First-principles data

We ran r2SCANh on orthorhombic NdTiTaO6 (Pna21, #33) and found that its high-frequency dielectric constant is 4.87, its lowest zone-center optical phonon frequency is 56 cm-1 and its highest zone-centre phonon wavenumber with the longitudinal-optical (LO) correction is 871 cm-1.
We ran r2SCAN with HSE06 band edges on a carbon-for-bismuth substitution (C_Bi) in tetragonal Zr2Pt2GaBi (I-42d, #122) and found that its (0/1−) acceptor level above the valence band is 0.04 eV and its (0/1−) acceptor level below the conduction band is 1.21 eV.
When a magnesium-for-sodium substitution (Mg_Na) in tetragonal NaI3O8 (P-4, #81) (1c position, (x, y, z) = (0.5, 0.5, 0), μi fixed by equilibrium with the crystal's decomposition products) is calculated with r2SCAN with HSE06 band edges, the defect formation energy E^f for a mid-gap Fermi level is 1.29 eV.
When orthorhombic TiPTe (Immm, #71) is calculated with r2SCAN, the absorptance averaged over the solar spectrum in the opaque limit is 51 %, the luminous transmittance T_lum for a 10 nm thin film is 24 %, the width of the photon-energy range with hyperbolic dispersion is 0.00 eV and the mean imaginary part of the interband dielectric function from 800 to 2500 nm is 22.
We ran r2SCAN on α-MnSe and found that its formation enthalpy is -0.90 eV atom⁻¹. In experiments on MnSe (Fm-3m), the formation enthalpy is -149 kJ/mol (cubic, 298 K).
We ran r2SCAN on ScZnAl2 (Ama2) and found that its optical absorption per unit volume of a small spherical particle in water between 400 and 700 nm is 13 μm²/μm³ and its optical absorption per unit volume of a small spherical particle in water between 700 and 1350 nm is 4.5 μm²/μm³.
We ran HSE06 on triclinic LiMnP4O12 (P1, #1) and found that its maximum magnitude of the atomic-sphere moment μ(Mn) is 3.32 μB.
We ran r2SCANh on FeSi2 (Cmce) and found that its spin contribution to the Fe magnetic moment is 0.00 μB.